Calculated properties

compound & symmetry & method & result \\
\hline
trigonal GeAs4Te7 & P-3m1, No. 164 & rev-vdW-DF2 & unit-cell volume (12 atoms) 334.6 Å³ \\
trigonal Sc6O & P-31m, No. 162 & HSE & unit-cell volume (Z = 1) 147.9 Å³ \\
hexagonal Nb2NiAl3 & P63/mmc, No. 194 & GGA-PBEsol & unit-cell volume (12 atoms) 175.0 Å³ \\
BaGe(AsO4)2 & C2/m & r²SCAN & unit-cell volume 336.0 Å³; number of formula units Z 2; volume per atom 14.00 Å³ \\
cubic Sr2TiSnO6 & Fm-3m, No. 225 & r²SCAN & unit-cell volume (Z = 4) 505.9 Å³; volume per atom 12.65 Å³ \\
trigonal InGa3Al2N6 & P31m, No. 157 & r2SCAN+rVV10 & unit-cell volume (12 atoms) 138.8 Å³ \\
ferroelectric LiNbO3 & R3c & WC & unit-cell volume (hexagonal axes, Z = 6) 318.7 Å³ \\
trigonal MoCo3Si5 & P3m1, No. 156 & r²SCAN & unit-cell volume (Z = 1) 117.5 Å³ \\
anatase TiO2 & - & DFT-LDA & unit-cell volume 132.9 Å³; number of atoms in the cell 12 \\
monoclinic RbNi(SeH)Se & P21/m, No. 11 & r2SCAN+rVV10 & unit-cell volume (Z = 2) 240.4 Å³; volume per atom 24.04 Å³ \\
monoclinic ordered Ge0.5Si1.5C3 & Cm, No. 8 & GGA-PBEsol & unit-cell volume 193.8 Å³; number of atoms in the cell 20 \\
Sn3Ta5O15 & P4bm & r²SCAN & unit-cell volume (Z = 2) 635.3 Å³ \\
rhombohedral CdHgTe2 & R3m, No. 160 & PET-MAD-S 1.6 (machine-learned potential) & unit-cell volume (hexagonal axes) 424.2 Å³; number of formula units Z 3 \\
rhombohedral ordered PbS0.2Se0.4Te0.4 & R3m, No. 160 & r²SCAN & unit-cell volume (hexagonal axes, 30 atoms) 927.3 Å³ \\
α-CsSnI3 & - & vdW-DF-cx & unit-cell volume (Z = 1) 240.5 Å³; volume per atom 48.10 Å³ \\
monoclinic Ta2Te3 & C2/m, No. 12 & r2SCAN+D4 & unit-cell volume (Z = 4) 536.8 Å³ \\